DFT results

Q: What does r²SCAN give for Be1 Mn2 Si3 (space group P4mm)?
A: The unit cell volume (6 atoms) is 63.18 Å³ and the volume per atom is 10.53 Å³.

Q: What does r2SCAN+rVV10 give for C7H8BrCuNO (space group P-1)?
A: The unit cell volume is 386.5 Å³ and the number of atoms in the cell is 38.